Simulation summary

formula, symmetry, functional, remark, result
PtIr3La6, "R3, No. 146", r²SCAN, -, volume of the unit cell (hexagonal axes) 2436 Å³; number of formula units Z 9
GaRh2Y2, "Immm, No. 71", r²SCAN, -, volume of the unit cell 199.4 Å³; number of formula units Z 2
PdSO4, "C2/c, No. 15", PET-OMAD-S (machine-learned potential), -, volume of the unit cell 350.2 Å³; number of atoms in the cell 24
ZnPdLaCa, "Amm2, No. 38", PBEsol, -, volume of the unit cell (8 atoms) 197.6 Å³
PbNaH, "P2_1/m, No. 11", PBEsol, -, volume of the unit cell (6 atoms) 131.6 Å³
TiZrSe4, "P-4m2, No. 115", PBEsol, -, volume of the unit cell 131.9 Å³; number of atoms in the cell 6
C16H10O4S10, "P-1, No. 2", r2SCAN+D3(BJ), -, volume of the unit cell 1061 Å³; number of atoms in the cell 80
Ga5AlCu2La2, "Amm2, No. 38", PET-OMat-S (machine-learned potential), -, volume of the unit cell (20 atoms) 390.7 Å³
Hg2Mn2MgTe5, "Imm2, No. 44", r²SCAN, not the ground state, volume of the unit cell 673.4 Å³; number of formula units Z 2; volume per atom 33.67 Å³
AgPt2Mg2Sc5, "P4/mbm, No. 127", r²SCAN, -, volume of the unit cell (Z = 2) 433.8 Å³
Sc8HfN6, R-3, r2SCAN+rVV10, -, "volume of the unit cell (hexagonal axes, 45 atoms) 630.5 Å³; volume per atom 14.01 Å³"
TiHfPb2O6, "P2_1/c, No. 14", PBEsol, -, volume of the unit cell 257.3 Å³; number of atoms in the cell 20
Ti2WB2, P4/mbm, PBEsol, -, volume of the unit cell (Z = 2) 112.7 Å³; volume per atom 11.27 Å³
Ga3PAs2, "P-3m1, No. 164", PET-OMat-S (machine-learned potential), -, volume of the unit cell (6 atoms) 112.7 Å³
SmTl3, Pm-3m, r²SCAN, -, volume of the unit cell 108.2 Å³; number of atoms in the cell 4; volume per atom 27.04 Å³
NpY3Tl4S8, "R-3m, No. 166", r2SCAN+rVV10, -, volume of the unit cell (hexagonal axes) 1253 Å³; number of atoms in the cell 48
Zn2Ca, "P6_3/mmc, No. 194", r²SCAN, -, volume of the unit cell 233.4 Å³; number of formula units Z 4
Tl4SiS4, "Cc, No. 9", r²SCAN, -, volume of the unit cell (36 atoms) 1021 Å³; volume per atom 28.35 Å³
TbRbSe2, "R-3m, No. 166", r2SCAN+D3, -, "volume of the unit cell (hexagonal axes, 12 atoms) 363.1 Å³; volume per atom 30.26 Å³"
VRb3O3Se, "P2_1/m, No. 11", r²SCAN, -, volume of the unit cell (16 atoms) 385.8 Å³
Al2CaO4, "Cmcm, No. 63", r²SCAN, -, volume of the unit cell 265.7 Å³; number of atoms in the cell 28
Hg2GeTe4, "I-4, No. 82", HSE06, -, volume of the unit cell 468.6 Å³; number of atoms in the cell 14
Cu3AgTiTe4, I222, PBEsol, -, volume of the unit cell 432.5 Å³; number of formula units Z 2
Ni5Se4O12Cl2, "P-1, No. 2", r2SCAN+U, -, volume of the unit cell (46 atoms) 666.1 Å³
ZnGeO3, "P4/mbm, No. 127", r2SCAN+rVV10, -, volume of the unit cell (Z = 4) 303.6 Å³; volume per atom 15.18 Å³
L12 CrPt3, Pm-3m, PBE, -, volume of the unit cell (Z = 1) 59.96 Å³
cubic Laves phase YCo2, Fd-3m, r²SCAN, -, volume of the unit cell 369.1 Å³; number of formula units Z 8
SnWHf, "I4/mmm, No. 139", r2SCAN+SOC, -, volume of the unit cell 241.3 Å³; number of formula units Z 4
In4PAs3, R3m, MACE-MPA-0 (machine-learned potential), -, "volume of the unit cell (hexagonal axes, 24 atoms) 693.6 Å³; volume per atom 28.90 Å³"
TiSrF6, "R-3m, No. 166", PBEsol, -, volume of the unit cell (hexagonal axes) 308.6 Å³; number of formula units Z 3
GeS2, "P4_2/nmc, No. 137", HSE06+D3, -, volume of the unit cell (6 atoms) 128.5 Å³
GeSi4H2Cl, C2/m, r2SCAN+rVV10, -, volume of the unit cell (32 atoms) 620.2 Å³